Simulation summary

Compound  Space group  System  Theory  Result
Ag2CrO4  Fd-3m, No. 227  hole-type charge carriers  HSE06 with spin–orbit coupling  thermoelectric power (TEP) at 900 K with doping of 1e+18 per cubic centimetre 798 μV K⁻¹; thermoelectric power (TEP) at 900 K with doping of 1e+19 per cubic centimetre 600 μV K⁻¹; thermoelectric power (TEP) at 900 K with doping of 1e+20 per cubic centimetre 403 μV K⁻¹; thermoelectric power (TEP) at 900 K with doping of 1e+21 per cubic centimetre 217 μV K⁻¹
AgGa14Al  P4/mmm, No. 123  -  DFT (r2SCAN)  modulus of elasticity in shear 6.7 GPa; E 19.5 GPa; Poisson's ratio ν 0.45; theoretical density 6.56 g/cm³; bulk modulus 62.6 GPa; elastic anisotropy (universal index) 0.51